Calculated properties

r2SCAN meta-GGA run on FeNi5Rh4 (C2/m) finished: conventional cell volume (20 atoms) = 244.4 Å³, volume per atom = 12.22 Å³
r2SCAN meta-GGA run on Sc3Bi2S (Immm) finished: conventional cell volume (12 atoms) = 287.0 Å³, volume per atom = 23.92 Å³
HISS run on Hf2PdIn (P4/mmm) finished: conventional cell volume (4 atoms) = 78.84 Å³
rev-vdW-DF2 run on Al4AsP3 (P-43m) finished: conventional cell volume = 171.4 Å³, number of formula units Z = 1
r2SCAN meta-GGA run on Sn6SSe4Te (P3m1) finished: conventional cell volume = 338.0 Å³, number of formula units Z = 1
CHGNet 0.3.0 (machine-learned potential) run on Pb2HfNbO6 (I4/mmm) finished: conventional cell volume (Z = 2) = 282.9 Å³
r2SCAN meta-GGA run on Cd2ZnO3 (Imm2) finished: conventional cell volume (Z = 2) = 175.4 Å³
LAK run on InGa2B2N5 (I-4m2) finished: conventional cell volume = 198.2 Å³, number of formula units Z = 2, volume per atom = 9.912 Å³